{"formula": "monoclinic silver carbonate", "case": "shear strain of +0.75% between the [001] and [010] directions", "xc": "PET-OMat-S+D3(BJ) (machine-learned potential)", "energy relative to the unstrained cell [meV/atom]": 0.056, "shear stress [GPa]": 0.199}
{"formula": "TiV₂WN₄", "sg": "P3m1, No. 156", "xc": "PET-OMAD-S (machine-learned potential)", "formation energy [eV per atom]": -1.27}